First-principles data

We ran r²SCAN with HSE06 band edges on a germanium-on-zinc antisite in lithium niobate-type ZnGeO₃ (in the growth environment that most promotes this defect) (remark: further charges may be stable) and found that its formation energy with Fermi level in mid gap is -1.53 eV.
When Sn₂NiHf₆ (P6̄2m) is calculated with r2SCAN, the resistivity times mean free path along worst axis is 53.4 ×10⁻¹⁶ Ω m².
When BaPd4B (Pnma) is calculated with HSE06 (remark: doubtful: it includes the strain energy of another functional's geometry), the formation energy is -0.63 eV per atom.
When V₂Eu₂CaO₈ (R3̄m) is calculated with r2SCAN, the volume is 13.4 Å³ per atom.
When MoBa₂O₄ (Immm) is calculated with r2SCAN, the Neel temperature is 283 K, the mean field temperature is 700 K, the magnon bandwidth is 290 meV and the fastest magnon speed is 66 km/s.
We ran r²SCAN+rVV10 on CuPdTa₈ (P4/m) (non-spin-polarized) and found that its density is 15.74 g/cm³, its cohesive energy is 7.45 eV/atom and its states at Fermi level is 0.829 per eV per atom.
We ran r2SCAN on Ag5AuSn2 (Pbam) and found that its electrons per atom (filled shells, Ag 4d) is 9.8, its band centre from the Fermi level (filled shells, Ag 4d) is -5.01 eV, its electrons per atom (filled shells, Au 5d) is 9.7, its band centre from the Fermi level (filled shells, Au 5d) is -4.77 eV, its electrons per atom (filled shells, Sn 5s) is 1.7 and its band centre from the Fermi level (filled shells, Sn 5s) is -7.43 eV.
When KPbCrCl6 (P312) is calculated with r²SCAN+U+rVV10, the band centre from the valence band top (filled shells, Cr 3d) is -2.36 eV, the electrons per atom (filled shells, Cl 3p) is 5.5 and the band centre from the valence band top (filled shells, Cl 3p) is -1.98 eV.
We ran r²SCAN + SOC on electrons in Mg4B6O13 (I-43m) and found that its highest power factor over relaxation time (300 K) is 3.2 ×10¹⁰ W/(m K² s), its highest power factor over relaxation time (600 K) is 8.6 ×10¹⁰ W/(m K² s) and its highest power factor over relaxation time (900 K) is 15 ×10¹⁰ W/(m K² s).
When Ni₄Mg₂C (I4₁/amd) is calculated with r2SCAN, the reflectance (450 nm) is 42 %, the reflectance (550 nm) is 54 %, the reflectance (633 nm) is 58 % and the reflectance (650 nm) is 59 %.
We ran r²SCAN+rVV10 on amorphous Ge8Se72Te20 (remark: a learned potential made the glass; this method failed its lab check; its conductivities tend to be low) and found that its Allen-Feldman thermal conductivity (600 K) is 0.133 W/(m K).
We ran r²SCAN with HSE06 band edges on a fluorine dopant on an oxygen site in Fr₃LuP₂O₈ (P3̄m1) (Wyckoff position 2d (1/3, 2/3, 0.87)) and found that its zero phonon line (hole capture at charge -1) is 3.76 eV, its relaxation energy (hole capture at charge -1) is 1.44 eV, its mean phonon energy (hole capture at charge -1) is 76 meV, its lower bound on the Huang Rhys factor (hole capture at charge -1) is 19.1, its classical barrier to nonradiative capture (hole capture at charge -1) is 0.93 eV and its emission peak if radiative (hole capture at charge -1) is 2.32 eV.
We ran r²SCAN, of the electrons alone, at long wavelengths on Al4CO4 (Cmc21) and found that its refractive index is 1.773 and its birefringence is 0.030. Experimentally, Al4CO4 (orthorhombic) has a refractive index of 2.01 (at 589 nm, greatest principal value).
We ran r2SCAN on W2Mo9 (C2/m) and found that its interband ε2 (0.5 eV) is 19, its interband ε2 (0.75 eV) is 20, its interband ε2 (1 eV) is 21, its interband ε2 (1.25 eV) is 18, its interband ε2 (1.5 eV) is 21 and its interband ε2 (2 eV) is 30.
We ran r2SCAN on Al₆Cu₄Sr (P6̄m2) and found that its states at the Fermi level is 0.24 per eV per atom.
We ran HSE06 on BiSm₃O₇ (Cmcm) (remark: 4f levels left out) and found that its calculated least direct gap is 2.95 eV, its calculated band gap with spin-orbit coupling is 2.70 eV and its calculated least direct gap with spin-orbit coupling is 2.96 eV.